DFT results

According to r2SCAN+D3(BJ), a free-standing 2D crystal of ScSe$_{2}$ (#2) (2-layer-thick film) has a cleavage energy E$_{cl}$ of 0.40 J/m². At the SevenNet-l3i5 (machine-learned potential) level, BiLa$_{6}$AsO$_{12}$ (#148) shows a Voigt–Reuss–Hill shear modulus of 35.44 GPa, a Hill-averaged Young's modulus of 95.51 GPa, a c$_{11}$ of 189.8 GPa, a c$_{12}$ of 90.10 GPa, a c$_{13}$ of 90.61 GPa and a c$_{33}$ of 96.21 GPa. At the r2SCAN level, Ba5Yb8Zn4O21 (I4/m) shows a CBM effective mass of 34.00 m_e. At the LDA level, Co4Ni3 (I4/mmm) shows an electronic DOS in a window of about ±0.2 eV centered on the Fermi energy of 1.181 states/eV per atom, a spin polarization ratio near the Fermi energy of -71.70 % and a max. atomic spin moment m$_{s}$ of 1.590 Bohr magnetons. According to r2SCAN+rVV10, glassy Ge$_{23}$Sb$_{11}$Se$_{66}$ (remark: a learned potential made the glass) has a mass density ρ$_{m}$ of 4.40 g/cc. At the r2SCAN+rVV10 with HSE06 band edges level, C2/m In2Ge2O7(010) on I-42d CuAlS2(101) shows a valence band offset E$_{v}$(In$_{2}$Ge$_{2}$O$_{7}$) − E$_{v}$(CuAlS$_{2}$) of -2.24 eV and a conduction band offset E$_{c}$(In$_{2}$Ge$_{2}$O$_{7}$) − E$_{c}$(CuAlS$_{2}$) of -1.50 eV. According to r2SCAN, Cu$_{4}$RhNb (#216) (under 9 GPa) has a min. optical phonon freq. at Γ (imag. as negative) of 106.6 cm⁻¹. According to PBEsol, ordered HfSn$_{0.5}$Ge$_{0.5}$O$_{4}$ (#65) has a calculated bandgap of 1.93 eV. At the r2SCAN level, WTbO$_{4}$Br (#2) shows a shear modulus of 23 GPa and a Young's modulus E of 58 GPa. According to r2SCANh, Li7BiS2 (C2/m) has a net spin moment of 0.00 Bohr magnetons per atom. According to r2SCAN+rVV10, the YAlO$_{3}$(100)–Co(0001) interface has an interfacial spacing d of 1.84 Å. At the WC level, a molybdenum substitutional on silicon in ZnSiO$_{3}$ (#72) (1/8 substitution) shows a net μ$_{spin}$ per cell of 2 Bohr magnetons and a max. atomic spin moment m$_{s}$ of 1.453 Bohr magnetons. According to r2SCAN, a (30-2) slab of V$_{3}$Nb$_{2}$Si$_{4}$ (#14) has a specific surface energy of 2.24 J/m². According to r2SCAN, Al$_{7}$AuBa$_{2}$ (#115) has a DOS at E$_{F}$ of 0.36 per eV per atom. According to r2SCAN, AlZn$_{2}$IrSc$_{4}$ (#166) has an ε$_{2}$^inter(3 eV) of 13 and an ε$_{2}$^inter(5 eV) of 10. According to r2SCAN, CoMoTaTi (#216) has a Néel temperature of 237 K, a T$_{MFA}$ of 306 K and a Θ$_{CW}$ of 49 K. At the r2SCAN level, ZnAg$_{4}$ (#87) shows an unscreened Drude plasma energy of 9.20 eV, a localized surface plasmon resonance quality factor −ε$_{1}$/ε$_{2}$ at 633 nm of 11, a solar absorptance α$_{s}$ (opaque) of 10 %, a VLT (10 nm film) of 56 %, a spectral extent of optical hyperbolicity of 0.00 eV and an average interband contribution to Im(ε) in the 800–2500 nm range of 6.4. At the r2SCAN level, Ca$_{3}$NBi (#194) (at the lattice parameters of Ca$_{3}$NSb) shows a min. optical phonon freq. at Γ (imag. as negative) of 55.05 cm⁻¹. At the r2SCAN + SOC level, holes in Hg$_{3}$Cs$_{2}$Ge$_{2}$S$_{8}$ (#2) shows a maximum S²σ/τ at 300 K of 9.9 ×10¹⁰ W/(m K² s) and a maximum S²σ/τ at 600 K of 16 ×10¹⁰ W/(m K² s). According to r2SCAN+D3(BJ), a free-standing 2D crystal of SnCd$_{2}$Br$_{6}$ (#12) (1 layer thick) has a cleavage energy E$_{cl}$ of 0.18 J/m². At the r2SCAN+rVV10 with HSE06 band edges level, Y$_{2}$Si$_{2}$O$_{7}$(110) with an InAs(110) overlayer shows a valence band offset E$_{v}$(InAs) − E$_{v}$(Y$_{2}$Si$_{2}$O$_{7}$) of 3.20 eV and a conduction band offset E$_{c}$(InAs) − E$_{c}$(Y$_{2}$Si$_{2}$O$_{7}$) of -3.13 eV. At the r2SCAN level, Ag5Br5F2 (C2/m) shows a net spin moment of 0.00 Bohr magnetons per atom. At the r2SCAN+rVV10 with HSE06 band edges level, Fe$_{2}$B(001) deposited on RhF$_{3}$(01-12) (remark: this method failed a lab check: a barrier's change between two metals on one substrate) shows an E$_{c}$ − E$_{F}$ at the interface of 1.49 eV and an E$_{F}$ − E$_{v}$ at the interface of 1.71 eV. At the r2SCAN+rVV10 shifted to the HSE06 gap level, Sn$_{2}$HfF$_{8}$ (#12) shows a principal index of refraction at λ = 589 nm with vibration direction 31° from c of 1.68, a refractive index along the b axis at 589 nm of 1.71 and a n(589 nm) at 15° from the a axis of 1.76.